{"formula": "KLa2TaO6", "sg": "C2/m", "xc": "DFT-r2SCAN", "magnitude of CQ(Ta) [MHz]": 1714, "highest Ta NQR frequency [MHz]": 367}
{"formula": "Rb2BaPt2(CN)8", "sg": "P4/mmm", "xc": "DFT-r2SCAN", "magnitude of CQ(Ba) [MHz]": 20.3, "highest Ba NQR frequency [MHz]": 10.1, "EFG tensor eigenvalue Vzz for C [×10²¹ V/m²]": -5.38, "C quadrupolar asymmetry parameter ηQ": 0.04, "EFG tensor eigenvalue Vzz for N [×10²¹ V/m²]": -7.54, "N quadrupolar asymmetry parameter ηQ": 0.02}